First-principles data

trigonal Ba<sub>2</sub>(CN<sub>2</sub>)F<sub>2</sub> [P-3m1, trigonal]
functional: GW (G₀W₀@r²SCAN)
computed bandgap: 5.89 eV

orthorhombic Ag<sub>2</sub>SnTeS<sub>2</sub> [Cmc2<sub>1</sub>, orthorhombic]
functional: r²SCAN+rVV10
E(VB) − E(VB−1): 0.00 eV

AgTaO3 [R3c]
functional: r²SCAN shifted to the HSE06 gap
static index of refraction (electronic only): 2.28
high-frequency dielectric constant: 5.22
index of refraction at 589 nm: 2.37
Δn(λ → ∞): 0.006
optical anisotropy Δn (589 nm): 0.003
V-number: 20

rhombohedral La<sub>8</sub>Ir<sub>3</sub> [R-3, rhombohedral]
functional: r²SCAN
computed bandgap: 0.00 eV